Formula & Symmetry & Functional & Result \\
\hline
NbON & P21/m & r²SCAN & unit cell volume (Z = 2) 64.80 Å³ \\
hexagonal NaLiSe$_2$ & P$\bar{6}$m2, #187 & TPSS & unit-cell volume 91.33 Å³; number of formula units Z 1 \\
orthorhombic Pb$_{24}$O$_{23}$Se & Amm2, #38 & HSE06+D3 & unit cell volume 1905 Å³; number of formula units Z 2; volume per atom 19.84 Å³ \\
rhombohedral SrYbHf$_2$O$_6$ & R3, #146 & r2SCAN+rVV10 & conventional cell volume (hexagonal axes, 30 atoms) 397.8 Å³ \\
AlRuN2 & R-3m & PET-MAD-S 1.6 (machine-learned potential) & cell volume V (hexagonal axes) 108.1 Å³; number of atoms in the cell 12 \\
BiTh2AsN2 & Amm2 & r2SCAN+rVV10 & volume of the unit cell (Z = 2) 271.7 Å³ \\
monoclinic Mg$_3$Si$_2$GeP$_6$ & C2, #5 & SevenNet-l3i5 (machine-learned potential) & cell volume V (24 atoms) 521.3 Å³ \\
hexagonal Mn$_3$SnGe$_2$ & P6/mmm, #191 & LDA & volume of the unit cell 89.17 Å³; number of formula units Z 1 \\
monoclinic In$_3$Al$_2$N$_4$As & Cm, #8 & r²SCAN & cell volume 313.5 Å³; number of formula units Z 2 \\
monoclinic BaPbOI$_2$ & C2/m, #12 & r2SCAN+rVV10 & unit-cell volume (20 atoms) 686.6 Å³ \\
triclinic CuVF$_4$ & P$\bar{1}$, #2 & r2SCAN+U & volume of the conventional unit cell (48 atoms) 621.1 Å³; volume per atom 12.94 Å³ \\
trigonal RaCa$_2$As$_2$ & P$\bar{3}$m1, #164 & r2SCAN+rVV10 & volume of the conventional unit cell 169.0 Å³; number of atoms in the cell 5; volume per atom 33.80 Å³ \\
tetragonal ScMg$_2$Sn & P4/mmm, #123 & r²SCAN & unit-cell volume (Z = 1) 86.68 Å³ \\
trigonal Mg$_7$Ag$_2$ & P$\bar{3}$m1, #164 & r²SCAN & unit cell volume 181.8 Å³; number of atoms in the cell 9 \\
h-ZrRuP & P$\bar{6}$2m, #189 & vdW-DF & cell volume V 144.2 Å³; number of formula units Z 3 \\
Cu3AgPO2 & Amm2 & r2SCAN+rVV10 & volume of the unit cell 175.4 Å³; number of atoms in the cell 14 \\
tetragonal YLuN$_2$ & P4/mmm, #123 & LDA & unit cell volume (Z = 1) 53.39 Å³ \\
hexagonal Ca$_3$P$_2$ & P6$_3$/mmc, #194 & PBEsol & cell volume V (Z = 2) 298.7 Å³ \\
K3Cu2RhCl9 & P-3m1 & r²SCAN & unit cell volume (Z = 1) 340.2 Å³ \\
hexagonal GaBNP & P$\bar{6}$m2, #187 & PBE+D3(BJ) & cell volume V 59.66 Å³; number of formula units Z 1 \\
rhombohedral HgZnSeS & R3m, #160 & PBEsol+D3(BJ) & conventional cell volume (hexagonal axes) 277.5 Å³; number of formula units Z 3 \\
monoclinic BaGe$_3$Te$_4$ & Pm, #6 & r²SCAN & unit-cell volume 260.6 Å³; number of formula units Z 1 \\
tetragonal CsRbMgF$_4$ & I4mm, #107 & r²SCAN & volume of the unit cell (14 atoms) 244.0 Å³ \\
tetragonal Co$_2$FeIn & P4/mmm, #123 & PBE & unit cell volume 53.68 Å³; number of atoms in the cell 4; volume per atom 13.42 Å³ \\